DFT results

formula & space group & system & method & remark & result \\
\hline
Y4PtTe & Pnma & - & r²SCAN & - & ΔH$_{f}$ -1.0 eV/atom \\
NbMo2Se2Te4 & P3m1 & at 3 GPa & HSE & - & calculated band gap E$_{g}$ 0.0 eV \\
Mg$_{2}$CdCuS$_{4}$ & R3m & - & r²SCAN & - & density 4.176 g/cm³; avg. NN distance r$_{NN}$ 2.572 angstrom; lattice parameter a 3.666 angstrom; c-axis length 36.16 angstrom; Cu-site bond length averaged over the 6 nearest neighbours 2.505 angstrom \\
RbTlHg2Br8 & P-1 & - & r2SCAN+rVV10 & - & number of electrons in occupied 4p states per Rb atom 6.0; occupied Rb 4p band centre relative to the VBM -9.31 eV; number of electrons in occupied 6s states per Tl atom 1.2; occupied Tl 6s band centre relative to the VBM -5.71 eV; number of electrons in occupied 6p states per Tl atom 1.4; number of electrons in occupied 5d states per Hg atom 10 \\
SrCaSb$_{2}$N$_{2}$ & Pm & - & GAM & - & energy relative to the composition-weighted average of CaSbN and SrSbN in their P21/m forms 19.90 meV atom⁻¹ \\
BaCu$_{2}$GeSe$_{4}$ & P3$_{1}$21 & chromium substitutional on copper, in the growth that favours it most & r2SCAN+rVV10 with HSE06 band edges & - & formation energy at the VBM for charge state +1 0.77 eV; formation energy at the VBM for charge state 0 1.46 eV; formation energy at the VBM for charge state -1 3.52 eV \\
SbGa$_{3}$S$_{4}$Te$_{2}$ & Cm & - & HSE & - & calculated band gap E$_{g}$ 1.4 eV \\
Li$_{3}$Ir$_{2}$Ga$_{3}$ & R3m & - & r²SCAN & - & Ir 5d PDOS at E$_{F}$ (states/eV/Ir atom) 0.48; Ga 4s PDOS at E$_{F}$ (states/eV/Ga atom) 0.038; Ga 4p PDOS at E$_{F}$ (states/eV/Ga atom) 0.35 \\
Cu$_{2}$Al$_{2}$TeS$_{3}$ & C2 & (001)-oriented surface & r2SCAN+rVV10 & - & surface electron affinity (semilocal DFT) 3.86 eV; surface ionization potential (semilocal DFT) 5.45 eV \\
Pm-3m NiAl(110) on R-3c Al2O3(01-12), fit 2 & - & - & r2SCAN+rVV10 & this method failed a lab check: work of separation & W$_{sep}$ 1.20 J/m2 \\
YScAgAl & F-43m & - & r²SCAN & - & ε$_{2}$^inter(3 eV) 10; ε$_{2}$^inter(5 eV) 7.2 \\
Au$_{2}$Ga & Cmc2$_{1}$ & - & r²SCAN & - & plasma energy 4.18 eV; RMS Fermi velocity 8.49 ×10⁵ m/s; ρλ 25.0 ×10⁻¹⁶ Ω m²; minimum plasma frequency 3.89 eV; largest intraband plasma frequency 4.39 eV; resistivity × MFP along the best axis 23.3 ×10⁻¹⁶ Ω m² \\